DFT results

SrAg$_{3}$Si (P4/nmm) | DFT (r2SCAN) | unit cell volume (Z = 2) 217.1 Å³
Cr3Ge (Pm-3m) | MACE-MPA-0 (machine-learned potential) | volume of the conventional unit cell 49.30 Å³ | number of formula units Z 1
rhombohedral copper monoiodide (R$\bar{3}$m) | optB86b-vdW | unit-cell volume (hexagonal axes) 316.2 Å³ | number of atoms in the cell 12 | volume per atom 26.35 Å³
BaCuTe$_{2}$ (I$\bar{4}$m2) | SCAN+rVV10 | unit cell volume (Z = 2) 236.3 Å³